Computed values

PtSn2S6 [P-31m, no. 162]; r2SCAN+rVV10; mean electron effective mass: 0.69 electron masses
γII-lithium iron silicate; r2SCAN+U; mean electron effective mass: 0.67 electron masses
H2Te2S4 [P1, no. 1]; r2SCAN+rVV10; mean electron effective mass: 0.60 electron masses
SnZnNa2Se4 [I-42m, no. 121], at 1 GPa; HSE06 (remark: doubtful: two programs disagree under PBEsol); mean electron effective mass: 0.21 electron masses
PbBaSe2 [P63/mmc, no. 194]; LDA; mean electron effective mass: 0.21 electron masses
Cr2BaS4 [Pmmn, no. 59]; r²SCAN; mean electron effective mass: 2.00 electron masses
NdCe3Na4S8 [R-3m, no. 166]; r²SCAN; mean electron effective mass: 2.40 electron masses
hexagonal diamond Si [P63/mmc], +2.25% shear strain between [0001] and [1-100]; GFN1-xTB (tight binding) (remark: doubtful); mean electron effective mass: 0.34 electron masses [lab value: unstrained Si (phase not stated): electron mass 0.19 m_e (light electrons (smaller of two masses))]